* TiMn2AlC2 (space group P63/mmc): r2SCAN fractional change in magnetic moment per fractional change in volume 1.28, modulus of hydrostatic compression 179 GPa